1. hcp Mg [P6₃/mmc, No. 194], at a pressure of 2 GPa: DFT-PBEsol volume strain εV -4.694 %
2. geikielite (MgTiO₃), at a pressure of 7.5 GPa: DFT-PBEsol volume strain εV -3.911 %